{"compound": "tetragonal Ac3VN5", "space_group": "I4/mcm, #140", "method": "r²SCAN", "magnetic moment [μB/formula unit]": 1.0}